Crystal & Symmetry & Theory & Result & lab value \\
\hline
Y2AuP2O & C2/m, No. 12 & r²SCAN & volume 18.7 Å³ per atom & - \\
BaZnSnS4 & Fdd2, No. 43 & r2SCAN+rVV10 shifted to the HSE06 gap & onset of direct absorption at 1 per μm 3.47 eV; computed onset above band gap 0.05 eV; onset of direct absorption at 10 per μm 3.81 eV; direct absorption at 589 nm 0.00 per μm; efficiency of an ideal solar cell 0.5 μm thick by direct absorption 1.4 % & - \\
CoFeAlO4 & P4_1, No. 76 & r²SCAN & Curie temperature 318 K; mean field temperature 502 K; Curie Weiss temperature -461 K; magnon bandwidth 126 meV & CoFeAlO4 (Fd-3m): Curie temperature = 420 K \\
Ca2GdBiO6 & R3 & r²SCAN & mean field temperature 0.45 K; Curie Weiss temperature 0.45 K & - \\
BaSrZn2 & R3m & r2SCAN+rVV10 & layer strain when freed 0.6 %; layer spacing in the crystal 8.10 Å; shortest contact between layers 4.74 Å & - \\
Cs3Ho3NpS8 & R-3m & r2SCAN+rVV10 & site moments without 4f moments (Np) 2.94 μB & - \\
K2CaMgBr6 & P21/c & r2SCAN+rVV10 & electron density of states mass 0.34 m_e; effective density of conduction states at 300 K 5.1e+18 per cm³; distance to the next conduction band 0.29 eV; hole mass 8.3 m_e; hole density of states mass 16 m_e; effective density of valence states at 300 K 1.6e+21 per cm³ & - \\
LuScAl4S8 & C2/m, No. 12 & HSE06 & density of states within about 0.4 eV of the Fermi level 0.258 states/eV per atom & - \\